Calculated properties

r2SCAN+rVV10 predicts that CsAg3SeS (P3m1) has an effective hole mass parallel to the ab plane of 0.57 mₑ and a m_h* (∥ c) of 1.1 mₑ.
r2SCAN meta-GGA predicts that AgCu3F7 (P-1) has a ∂E_g/∂p of -26.6 meV/GPa, a calculated change in band gap per unit volumetric strain of 0.93 eV, a calculated dE_g^dir/d ln V of 1.09 eV, a log-log slope of magnetic moment versus volume of 0.06 and a modulus of hydrostatic compression of 34.8 GPa.
r2SCAN+rVV10 gives RbNdSiSe4 (P21/m) a b-axis hole effective mass of 0.30 mₑ, an effective mass of holes at 7° to the a-axis of 3.7 mₑ and a hole effective mass at 7° from the c* axis of 6.4 mₑ.
Boltzmann equation in r2SCAN, with Hf's mass set to 47.9 gives Cs2Li2HfO4 (C2/m) (temperature: 300, mass of: Hf, mass: 47.9) an off-diagonal share of the phonon thermal conductivity at 300 K from r2SCAN Boltzmann transport with one atomic species assigned a different mass of 37.00 %, a Γ_4ph/Γ_total of heat-carrying phonons at 300 K (r2SCAN, BTE, mass of one element changed) of 22.0 %, a mean free path Λ_50 at which the normalized cumulative κ_lat reaches 0.5 (r²SCAN BTE, one element's mass modified, T = 300 K) of 1.8 nm, a lattice thermal conductivity along the a axis at 300 K from the Boltzmann transport equation in r2SCAN with the atomic mass of one element changed of 0.92 W/(m·K), a κ_L along b at 300 K (r2SCAN, phonon BTE, modified mass for one element) of 1.11 W/(m·K) and a r²SCAN Boltzmann transport lattice thermal conductivity κ_lat along c at 300 K with an artificial mass for one element of 0.71 W/(m·K).
r2SCAN + SOC predicts that Rb4As2Se5 (Cm) has a SOC-induced valence-band spin splitting of 35 meV and a conduction-electron spin splitting of 51 meV.
PET-OMAD-S (machine-learned potential) predicts that SrAg2SnSi (I4mm) (remark: without LO-TO splitting) has a maximum zone-center phonon frequency (no LO-TO splitting) of 293 cm^-1.
r2SCAN+rVV10 with HSE06 band edges predicts that ZnS(0001)A [P6_3mc] [4H polytype] on top of CdCl2(0001) [R-3m] has a valence-band edge of the film above that of the substrate of 2.04 eV and a conduction-band edge of the film above that of the substrate of 0.62 eV.
r2SCAN meta-GGA predicts that Ba4In3 (R-3) has a volume per atom of 40 Å³ per atom.
r2SCAN + SOC predicts that negative charge carriers (e⁻) in lithium zinc germanate (Pmn2_1) has an absolute Seebeck coefficient S(T = 300 K) at doping level N = 1e+18 cm⁻³ of -375 μV/K, an absolute Seebeck coefficient S(T = 300 K) at doping level N = 1e+19 cm⁻³ of -187 μV/K and an absolute Seebeck coefficient S(T = 300 K) at doping level N = 1e+20 cm⁻³ of -56 μV/K.
r2SCAN meta-GGA gives Rb3CaCu2F9 (P-3m1) a spontaneous magnetization of 0.11 T and a degree of spin polarisation at the Fermi energy of -100 %.
r2SCAN+rVV10 gives PtF4(100) [Fdd2] with a ZrIr3(111) [Pm-3m] overlayer a d_min (film–substrate) of 2.05 Å and an interface dipole potential of -4.92 eV.
r2SCAN + SOC predicts that Y3CuGeSe7 (P6_3) has a 900 K thermoelectric power (TEP) without doping of -449 μV/K.
HSE06 hybrid DFT predicts that WC-type niobium nitride (+2.4% [11-20]/[0001] shear strain) (remark: without LO-TO splitting) has a maximum zone-center phonon frequency (no LO-TO splitting) of 586 cm^-1.
r2SCAN meta-GGA predicts that Mn3Ta2O8 (I4_1/a) has an E_form of -2.6 eV per atom.
r2SCAN meta-GGA predicts that LaRhSe (P3m1) has an Im ε_inter at ħω = 3 eV of 11 and an Im ε_inter at ħω = 5 eV of 7.8.
r2SCAN meta-GGA gives Y2Au2S3O (Pm) (remark: doubtful: it relaxed to a cell whose proportions differ from the given one's by over 8%) a polycrystalline P-wave velocity of 2.967 km/s, a S-wave velocity of the polycrystalline material of 1.334 km/s and a Θ_D (elastic) of 158.7 K.
r2SCAN+rVV10 with HSE06 band edges predicts that Y on Ba's site in Ba3P2Se8 (P21/c) (site 4e at 0.08 0.01 0.15, in the growth that favours it most) (remark: further charges may be stable) has a charge-state +1 formation energy (E_F at the VB maximum) of 0.46 eV and a charge-state -1 formation energy (E_F at the VB maximum) of 3.90 eV.
r2SCAN with HSE06 band edges gives a H interstitial in KSrCoH6 (F-43m) (at the chemical potentials of the host's decomposition phases) a charge-state +1 formation energy (E_F at the VB maximum) of -1.47 eV, a charge-state 0 formation energy (E_F at the VB maximum) of 1.65 eV and a charge-state -1 formation energy (E_F at the VB maximum) of 5.21 eV.
r2SCAN meta-GGA gives Nd2O2(O2) (C2/m) a Pugh's ratio B/G of 2.39, a compressional wave velocity of 5.75 km/s, a transverse elastic wave velocity v_t of 2.98 km/s, an average sound velocity of 3.34 km/s, a θ_D of 407 K and a minimal lattice thermal conductivity (k_min) of 1.1 W/(m·K).
HSE06 hybrid DFT predicts that Cl on O's site in SnGeO4 (I41md) (site 8b at 0 0.19 0.73) has a charge-state transition level (+/0) referenced to the VBM of 3.04 eV and a charge-state transition level (+/0) under the CBM of 0.01 eV.
r2SCAN meta-GGA gives a random solid solution of Mg2Ge0.114Si0.886 (Fm-3m) a volume per atom of 21 Å³ per atom.
r2SCAN meta-GGA gives an Y5Si3/Ge(111) Schottky contact an interface energy E_int of -0.441 J m⁻².
r2SCAN meta-GGA predicts that Hf2N2Se (P63/mmc) (at 300 K) has a percentage ratio of third-order to harmonic forces under classical thermal sampling of 13, a Γ_4ph as a percentage of Γ_total for heat-carrying phonons of 6 and a percentage contribution of tunneling to thermal conductivity of 1.
r2SCAN+rVV10 gives Y3ZrSb4 (Cmmm) a volume per atom of 28 Å³ per atom.